Computed values

amorphous silicon zirconium oxide (Zr/(Si+Zr) = 0.24) by r2SCAN+rVV10 (remark: a learned potential made the glass; the cells have voids; this method failed its lab check; its conductivities tend to be low) → Allen-Feldman thermal conductivity at 300 K 0.744 W/(m K), thermal diffusivity at 300 K 0.418 mm²/s
CrRh2Ir (Amm2, No. 38) by DFT-r2SCAN → resistivity times mean free path along worst axis 14.6 ×10⁻¹⁶ Ω m²